Task: estimate the DFT (r2SCAN) result for the calcium nickel tin germanide Ca2Ni3SnGe in Pmma.
Answer: real permittivity ε′ at 633 nm -4.7 and dielectric loss factor ε″ at 633 nm wavelength 15

Task: estimate the r2SCAN+rVV10 result for the strontium calcium magnesium arsenide SrCaMgAs2 in Cmc21 (for T = 300 K).
Answer: lattice thermal conductivity 2.9 W/mK, isotopically pure lattice thermal conductivity 2.9 W/mK, lattice thermal conductivity κL for 100 nm grains 2.1 W/mK, lattice contribution to the thermal diffusivity 1.9 mm²/s, constant-volume volumetric heat capacity ρc_v 1.49 MJ/(m³ K) and heat-capacity-weighted mean anharmonic linewidth relative to frequency (%) 1.4

Q: What does DFT (r2SCAN) give for the Ti-Rh-Ga compound Ti6RhGa5 in Immm?
A: The magnetic moment per atom is 0.00 μ_B/atom.

Q: What does r2SCAN + SOC give for PaOBr3 in C2/m?
A: The electrical conductivity per relaxation time σ/τ of the undoped material in its most conductive direction at 900 K is 0.00029 ×10¹⁸ per Ω m s, the σ2/τ (undoped, 900 K) is 4.7e-05 ×10¹⁸ per Ω m s and the undoped σ/τ along the least conducting axis at 900 K is 2.7e-05 ×10¹⁸ per Ω m s.

Q: What does DFT (r2SCAN) give for BiRbGeO4 in P21/m?
A: The mean Bader charge on rubidium atoms is 0.88 e, the mean Bader charge on bismuth atoms is 1.91 e, the mean Bader charge on germanium atoms is 2.38 e and the mean Bader charge on oxygen atoms is -1.29 e.

Task: estimate the r2SCAN+rVV10 result for SnCaSCl2 in Imm2.
Answer: ΔEf -1.69 eV per atom

Task: estimate the DFT (r2SCAN) result for pyrite-type ZnO2.
Answer: heat capacity per unit mass at 300 K 0.602 kJ/(kg K)

Q: What does hybrid DFT (HSE06) give for the oxygen vacancy (VO) in barium gallium oxide Ba3Ga2O6 in I4/mmm (Wyckoff site 8g, x = 0, y = 0.5, z = 0.09) (remark: further charges may be stable; The perfect crystal gains by a distortion that a defect or a carrier set off in another calculation, so it is probably unstable at 0 K, and these numbers are for the undistorted form)?
A: The charge-state transition level (+1/+2) referenced to the VBM is 2.35 eV, the charge-state transition level (+1/+2) under the CBM is 0.07 eV, the charge-state transition level (0/+1) referenced to the VBM is 2.40 eV and the charge-state transition level (0/+1) under the CBM is 0.02 eV.

Task: estimate the r2SCAN+rVV10 shifted to the HSE06 gap result for the potassium silver strontium chloride K2Ag2SrCl6 in C2/m.
Answer: static refractive index n(0) 1.68, optical dielectric constant 2.82, refractive index at a wavelength of 589 nm 1.70, birefringence in the long-wavelength limit 0.058, optical birefringence at 589 nm 0.062 and reciprocal dispersive power 38

Task: estimate the r2SCAN+U result for BaMn2F6 in P-31m.
Answer: magnetic moment per atom 1.11 μ_B/atom

Q: What does r2SCAN with HSE06 band edges give for the nitrogen vacancy (VN) in MgCa2Li4Si2N6 in C2/m (8j, frac. coords. 0.18 0.14 0.25) (remark: further charges may be stable)?
A: The charge-state transition level (+2/+3) referenced to the VBM is 0.45 eV, the charge-state transition level (+2/+3) under the CBM is 4.14 eV, the charge-state transition level (+1/+2) referenced to the VBM is 1.00 eV, the charge-state transition level (+1/+2) under the CBM is 3.59 eV, the charge-state transition level (0/+1) referenced to the VBM is 3.62 eV and the charge-state transition level (0/+1) under the CBM is 0.97 eV.

Q: What does DFT (r2SCAN) give for OsKOF4 in C2/m?
A: The potassium electric field gradient (Vzz) is -1.93 ×10²¹ V/m², the EFG asymmetry (K) is 0.10, the unsigned quadrupole coupling constant (QCC) of K is 2.82 MHz, the max. NQR freq. (K) is 1.41 MHz, the oxygen electric field gradient (Vzz) is 6.25 ×10²¹ V/m² and the EFG asymmetry (O) is 0.02.

Task: estimate the r2SCAN + SOC result for Na3SiS3 in P21/c.
Answer: spin-orbit-induced spin splitting in the valence band 0.00 meV, linear spin-splitting coefficient for holes 0.00 eV Å, SOC-induced conduction-band spin splitting 0.00 meV and CB spin-splitting coefficient α 0.00 eV Å

Task: estimate the r2SCAN+rVV10 shifted to the HSE06 gap result for RbH3Se2 in Cmc21.
Answer: lowest photon energy with direct absorption coefficient α_dir ≥ 1 μm⁻¹ 4.20 eV, calculated absorption onset relative to the band gap 0.16 eV, lowest photon energy with direct absorption coefficient α_dir ≥ 10 μm⁻¹ 4.72 eV, absorption coefficient at 589 nm from direct transitions 0.00 per μm and ideal solar cell efficiency for a 0.5 μm thick absorber with direct absorption only 0.0 %

Task: estimate the DFT-PBEsol result for the (100) surface plane of indium bismuth telluride InBi3Te4 in I4/mmm (t_film = 6.4 Å).
Answer: surface formation energy 0.27 J/m2

Task: estimate the HSE06 + SOC result for p-type transport in antiferroelectric NaCN.
Answer: thermoelectric power (TEP) at 600 K with doping of 1e+18 per cubic centimetre 767 uV/K, thermoelectric power (TEP) at 600 K with doping of 1e+19 per cubic centimetre 568 uV/K, thermoelectric power (TEP) at 600 K with doping of 1e+20 per cubic centimetre 371 uV/K and thermoelectric power (TEP) at 600 K with doping of 1e+21 per cubic centimetre 181 uV/K

Task: estimate the DFT (r2SCAN) result for the zirconium chromium phosphide ZrCrP in I4/mmm.
Answer: magnetic moment per atom 0.00 μ_B/atom

Task: estimate the SevenNet-0 (machine-learned potential) result for the rubidium lithium zinc oxide RbLiZnO2 in C2/m.
Answer: G_VRH 16.73 GPa, VRH Young's modulus 45.13 GPa, Voigt-Reuss-Hill Poisson ratio ν_VRH 0.349, isotropic aggregate VP 4.069 km s⁻¹, isotropic aggregate VS 1.962 km s⁻¹ and ΘD (elastic) 269.3 K

Task: estimate the DFT (r2SCAN) result for Li2TaO3 in Immm.
Answer: unscreened Drude ħω_p 4.02 eV, lowest unscreened intraband plasma energy over electric-field directions 0.85 eV, lowest-energy plasmon 2.90 eV, spectral width of the transmission window above the plasmon 2.29 eV and absorptance averaged over the solar spectrum in the opaque limit 54 %

Q: What does DFT-PBEsol give for the indium lead zinc chloride In2PbZnCl6 in R-3?
A: The electron effective mass m* is 0.46 m0.

Task: estimate the r2SCAN with HSE06 band edges result for As on Ga's site in chalcopyrite Ga2AsP in I-42d.
Answer: ZPL of the conduction-band-to-defect transition (initial charge state +1) 1.15 eV, relaxation energy for electron capture in charge state +1 0.20 eV, average phonon energy ⟨ħω⟩ for electron trapping at a defect of charge +1 31 meV, S (Huang–Rhys, lower bound) for e⁻ capture at q = +1 6.4, classical ΔEb for nonradiative electron capture at charge +1 1.13 eV and vertical emission energy for radiative electron capture by the +1 state 0.95 eV

Q: What does AM05 give for the barium copper oxide BaCu2O4 in I41/a?
A: The calculated smallest direct gap is 0.621 eV.

Q: What does DFT (r2SCAN) give for the Sc-Rh-Al compound Sc3Rh4Al in R-3m?
A: The CIELAB lightness is 73, the a* coordinate in CIELAB color space is 5, the CIELAB yellow-blue coordinate b* is 13 and the chroma in the CIE L*a*b* colour space is 14.

Task: estimate the DFT-PBEsol result for the lithium strontium antimonide Li4SrSb2 in R-3m (under +1.5% shear between [1-100] and [0001]).
Answer: wavenumber of the lowest-lying optical phonon at the Brillouin zone centre (negative if imaginary) 64.94 cm⁻¹

Task: estimate the r2SCAN with HSE06 band edges result for tellurium-site antimony (SbTe) in BaTe4O9 in C2/c (crystallographic site 8f, atomic coordinates (0.2, 0.02, 0.45)) (remark: further charges may be stable).
Answer: charge-state transition level (-1/+1) referenced to the VBM 1.48 eV and charge-state transition level (-1/+1) under the CBM 2.82 eV

Task: estimate the r2SCAN+rVV10 result for BiCa2BaNa3Sb2 in Amm2.
Answer: electron effective mass m* 0.46 m0

Task: estimate the DFT (r2SCAN) result for the zinc gold fluoride ZnAu2F8 in P21/c.
Answer: mean Bader charge on zinc atoms 1.57 e, mean Bader charge on gold atoms 1.58 e and mean Bader charge on fluorine atoms -0.59 e

Task: estimate the DFT (r2SCAN) result for TaPd2 on top of Si(100).
Answer: interfacial energy 0.06 J/m2

Q: What does r2SCAN+U give for the potassium manganese uranium oxide K2MnU3O11 in R-3c (for T = 300 K)?
A: The median mean free path (MFP) of heat-conducting phonons is 15 nm, the median group velocity of heat-carrying phonons is 2.4 km s⁻¹ and the median lifetime of heat-carrying phonons is 6.1 ps.

Q: What does r2SCAN with HSE06 band edges give for Ti3Mg deposited on amorphous Al2O3 (remark: a learned potential made the glass; doubtful)?
A: The Schottky barrier height for holes is 4.73 eV.

Task: estimate the DFT (r2SCAN) result for Mn2GaAl in Pmmm.
Answer: dω/dP of the highest-frequency phonon 5.8 cm-1/GPa, mode Grüneisen parameter γ(ω_max) 1.90, lowest mode Grüneisen parameter γi, excluding modes below 50 cm-1 1.53 and K0 100 GPa

Q: What does DFT-PBEsol give for the lanthanum indium sulfide La3InS6 in R3?
A: The wavenumber of the lowest-lying optical phonon at the Brillouin zone centre (negative if imaginary) is 68.53 cm⁻¹, the one-third of the trace of the high-frequency dielectric tensor is 6.994, the long-wavelength index of refraction (isotropic average) is 2.645 and the birefringence n∥ − n⊥ relative to the optic axis is -0.064.